Calculated properties

Compound, Space group, Case, Method, Remark, Result, experiment
Mg7Ba6, "R-3m, rhombohedral", -, r2SCAN meta-GGA, -, "relative change in magnetic moment per unit volumetric strain, (dM/M)/(dV/V) 2.59; bulk modulus 16.2 GPa", -
ZrTiSb, P4/nmm, -, DFT (PBEsol), -, "C33 224.0 GPa; C44 33.90 GPa; Drude ħω_p (rms average over x, y and z) 3.329 eV; bare in-plane plasma frequency ωp,ab 3.756 eV; c-axis Drude plasma frequency 2.245 eV; orientation-averaged ρλ product 17.73 10⁻¹⁶ Ω m²", -
CuPtPTe2, "Cmc2_1, orthorhombic", -, DFT-LDA, -, calculated bandgap 0.0 eV, -
Ni2CoFe3, "Cmmm, orthorhombic", -, r2SCAN meta-GGA, -, Fe–Co nearest-neighbor distance 2.44 Å; Fe–Ni nearest-neighbor distance 2.46 Å, -
ZnCu3F8, "P1, triclinic", -, r2SCAN meta-GGA, -, elastic tensor component C45 -3.6 GPa; elastic tensor component C46 -2.9 GPa; elastic tensor component C56 1.4 GPa, -
orthorhombic calcium silicon nitride, -, interstitial N (N_i), r²SCAN with HSE06 band edges, further charges may be stable, full width at half maximum of the emission band at room temperature for electron capture at charge 0 0.74 eV, -
Bi2ScKO6, "R3, rhombohedral", R3 order with 50% unlike pairs, r2SCAN meta-GGA, -, total energy minus that of the R3 configuration in which 100% of pairs are unlike -9.036 meV atom⁻¹, -
Pb3Ag2Se4, "C2/m, monoclinic", -, r²SCAN+rVV10, -, convex hull distance ΔE_hull 33 meV atom⁻¹; atomization energy per atom 3.39 eV per atom; density ρ 8.35 g/cm3; E_form (SOC) -0.384 eV per atom, -
lutetium nickelate perovskite, "P2_1/c, monoclinic", -, r²SCAN+U, -, effective mass of electrons 1.50 m0, -
V4MgO10, "P-1, triclinic", temperature: 300, "Boltzmann equation in PET-OMat, on a structure that the potential relaxed and DFT didn't", without scattering by spins, "Tr(κL)/3 at room temperature (BTE, ML interatomic potential) 6.22 W/m·K; highest principal lattice thermal conductivity at room temperature from the Peierls–Boltzmann equation with a machine-learned force field 7.40 W/m·K; smallest eigenvalue of κ_lat (ML potential, phonon BTE, T = 300 K) 4.95 W/m·K; max-to-min anisotropy ratio of the phonon thermal conductivity at room temperature from BTE calculations with a machine-learned force field 1.50; orientation-averaged phonon thermal conductivity at room temperature excluding phonon-isotope scattering (BTE with MLIP force constants) 6.23 W/m·K; 300 K lattice thermal conductivity (LTC) along a from the Peierls–Boltzmann equation using a machine-learned potential 5.22 W/m·K", -
NpLiNSe, "R-3m, rhombohedral", -, r2SCAN meta-GGA, -, convex hull distance ΔE_hull 37 meV atom⁻¹; atomization energy per atom 4.93 eV per atom; density ρ 8.05 g/cm3; E_form (SOC) -1.623 eV per atom, -
Cr3Si-type AlMo3, -, -, r2SCAN meta-GGA, -, λe-ph 0.33; relative contribution of the three lowest phonon branches to λ 10 %; Tc 0.00 K; anisotropic Tc 0.00 K; phonon-enhanced Sommerfeld coefficient 5.1 mJ/(K² mol of formula units); Fermi-level density of states g(EF) summed over spin 0.41 per eV per atom, "superconducting temperature = 0.58 K (A15, highest reported, composition may deviate from 3:1)"
C4H6Cl2N2OV, "P-1, triclinic", -, r²SCAN+rVV10, -, ratio of bulk modulus to shear modulus 1.48; longitudinal acoustic velocity 3.47 km s⁻¹; transverse sound velocity 2.07 km s⁻¹; Debye velocity 2.29 km s⁻¹; Debye temperature (ΘD) 293 K; minimum lattice thermal conductivity 0.78 W/m·K, -
Ti2Pd2InBi, I-42d, "(101) surface, ending in Pd over TiBi, Pd and TiIn, from the bulk band edges", HSE06 hybrid DFT, -, surface electron affinity χ 3.7 eV, -
SiS2, P21/c, Mn on Si's site, r²SCAN+rVV10 with HSE06 band edges, -, acceptor ionization energy (-/0) 1.77 eV; Ec − ε(-/0) 2.31 eV; ε(2-/-) − Ev 3.00 eV; Ec − ε(2-/-) 1.08 eV, -
Sn4AlGaNa2, "P2_1, monoclinic", (120) face, r2SCAN meta-GGA, may be polar, γ_surf 0.6 J/m2, -
BaSb2B4O12, C2/c, at 300 K, r2SCAN meta-GGA, -, κL 2.7 W/m·K; monoisotopic lattice thermal conductivity 2.7 W/m·K; lattice thermal conductivity κL for 100 nm grains 2.1 W/m·K; lattice contribution to the thermal diffusivity 1.3 mm²/s; CV 2.15 MJ/(m³ K); heat-capacity-weighted phonon–phonon linewidth in per cent of frequency 1.7, -
SnMgRb2Te4, "I-42m, tetragonal", (301) face, r2SCAN meta-GGA, may be polar, γ_surf 0.3 J/m2, -
Eu2H3Cl, "P-3m1, trigonal", -, HISS, -, magnetic moment per atom 2.3 Bohr magnetons per atom, -
RbAlN4H8, "P4/n, tetragonal", -, r²SCAN+rVV10, -, incompressibility 20 GPa, -
Co4Cu3LaO12, "Im-3, cubic", at 600 K, r²SCAN+U, -, monoisotopic lattice thermal conductivity 11 W/m·K; CV 4.12 MJ/(m³ K); heat-capacity-weighted phonon–phonon linewidth in per cent of frequency 1.7; third-order force as a percentage of the second-order force for classical thermal displacements 18, -
La2Zn2O5, Pnma, interstitial La, r²SCAN with HSE06 band edges, further charges may be stable, unpaired electron count at charge +3 0.00; unpaired electron count at charge +2 1, -
Mg5Pd, P-62m, -, r2SCAN meta-GGA, -, density ρ 3.26 g/cm3; formation energy with respect to competing phases 61 meV atom⁻¹; atomization energy per atom 2.34 eV per atom; D(EF) 0.36 per eV per atom, -
Co6ZrGe6, "Immm, orthorhombic", -, r2SCAN meta-GGA, -, bulk resistivity times mean free path along the axis where the product is largest 48.2 ×10⁻¹⁶ Ω m², -